Simulation summary

Mo$_4$C (molybdenum carbide) [I4$_1$/amd, tetragonal]
functional: PBEsol
volume of the unit cell (Z = 4): 271.2 Å³

LuC$_3$O$_6$H$_3$ [R3m, rhombohedral]
functional: TM
volume of the unit cell (hexagonal axes, Z = 3): 355.3 Å³

Nb2Sn [I4/mmm]
functional: r2SCAN
volume of the unit cell (6 atoms): 114.8 Å³

intermetallic Fe$_3$Rh$_2$ [P4/mmm, tetragonal]
functional: HSE06
volume of the unit cell (Z = 2): 133.2 Å³

Na$_3$AuO (sodium gold oxide) [Pm$\bar{3}$m, cubic]
functional: PBEsol
volume of the unit cell (Z = 1): 94.08 Å³
volume per atom: 18.82 Å³

brookite TiO2 [Pbca]
functional: PBEsol
volume of the unit cell (24 atoms): 256.0 Å³

LaInTeO6 [P-31c]
functional: r2SCAN
volume of the unit cell (18 atoms): 259.6 Å³

Ni5Pt3Si4 [I-42m]
functional: PBEsol
volume of the unit cell: 319.8 Å³
number of formula units Z: 2

Na$_3$NbO$_8$ (sodium niobium oxide) [I$\bar{4}$2m, tetragonal]
functional: PBEsol
volume of the unit cell (Z = 2): 298.8 Å³
volume per atom: 12.45 Å³

intermetallic Ni$_2$InSnBi$_2$ [P4$_2$/mcm, tetragonal]
functional: r2SCAN+rVV10
volume of the unit cell (Z = 2): 260.6 Å³
volume per atom: 21.72 Å³

EuRh$_6$GeSi$_3$ [P$\bar{6}$m2, hexagonal]
functional: PBE+U
volume of the unit cell: 167.6 Å³
number of formula units Z: 1

intermetallic BaSn [Cmcm, orthorhombic]
functional: optB88-vdW
volume of the unit cell: 327.3 Å³
number of formula units Z: 4

Ni2Si [Pnma]
functional: PBEsol
volume of the unit cell: 127.4 Å³
number of atoms in the cell: 12

Li$_2$CaAg$_2$P$_2$ (lithium calcium silver phosphide) [R$\bar{3}$m, rhombohedral]
functional: PET-OMat-S (machine-learned potential)
volume of the unit cell (hexagonal axes, 21 atoms): 372.4 Å³

Sb$_2$OSe$_2$ [P4/nmm, tetragonal]
functional: PBE+D4
volume of the unit cell (10 atoms): 222.4 Å³
volume per atom: 22.24 Å³

Fe3CoPd2Ni6 [P4mm]
functional: EAM (force field)
volume of the unit cell (Z = 1): 142.0 Å³